First-principles data

DFT-r2SCAN predicts that ScTiSb (P4/nmm) has a B_0 of 95 GPa.
DFT-r2SCAN gives monoclinic rubidium disilicate (Rb2Si2O5) (C2/c) an E_above_hull of 10 meV atom⁻¹, an atomisation energy per atom of 5.50 eV/atom and a mass density of 3.24 g/cm3. Experiment gives Rb2Si2O5 (amorphous) a density of 3.275 g/cm³.
r2SCAN+rVV10 predicts that triclinic C10H6CrO5 (P-1) has a stiffness coefficient c11 of 19.9 GPa, a stiffness coefficient c12 of 10.0 GPa, a stiffness coefficient c13 of 8.8 GPa, a stiffness coefficient c22 of 17.5 GPa, a stiffness coefficient c23 of 6.9 GPa and a stiffness coefficient c33 of 27.9 GPa.
r2SCAN+U predicts that rhombohedral MnWO3 (R-3) has a number of electrons in occupied 3d states per Mn atom of 5.2, an occupied Mn 3d band centre relative to the VBM of -3.06 eV, a number of electrons in occupied 5d states per W atom of 3.6, an occupied W 5d band centre relative to the VBM of -4.06 eV, a number of electrons in occupied 2p states per O atom of 5.1 and an occupied O 2p band centre relative to the VBM of -4.91 eV.
DFT-r2SCAN predicts that the Nb 3d core level of C40 niobium digermanide (reference: niobium, in space group 229) has an electron binding energy with the Fermi level taken as zero of 203.23 eV, a ΔBE of 0.93 eV, an initial-state contribution to the binding energy shift of 1.02 eV and a relaxation contribution to the binding energy shift of -0.09 eV.
r2SCAN, from the optical spectrum gives hexagonal Zr5Ge3 (P63/mcm) a Drude plasma frequency of 2.80 eV.
r2SCAN+rVV10 gives orthorhombic Ba2GaPuS5 (Cmc21) a mean Ba Bader volume of 26.0 Å3, a mean Ga Bader volume of 13.0 Å3, a mean Pu Bader volume of 20.4 Å3 and a mean S Bader volume of 30.6 Å3.
mBEEF gives Ta (Im-3m) (+4.5% shear strain between [110] and [001]) (remark: doubtful) an elastic strain energy of 7.641 meV atom⁻¹.
r2SCAN+rVV10 gives monoclinic ordered NaGaTe1.5Se0.5 (C2) an energy separation between the two highest valence bands of 0.48 eV.
DFT-r2SCAN predicts that SrLaRu2Si2 (P4mm) has a G-modulus of 37.0 GPa, a Young's modulus E of 88.3 GPa, a Poisson coefficient of 0.19, a mass density of 5.96 g/cm3, a B of 27.3 GPa and a universal elastic anisotropy (A_U) of 4.9.
r2SCAN+rVV10 gives monoclinic TiSn3O5 (P21/c) a V/N of 17 Å3/atom.
DFT-r2SCAN gives a trigonal BaMgAu2Zn2(0001) slab (P-3m1) (terminated by AuZn over Mg and, on the other side, terminated by Ba over AuZn) an average surface energy of the two slab faces of 0.85 J m⁻² and an average tensile surface stress (τ_11 + τ_22)/2 of 0.0 N/m.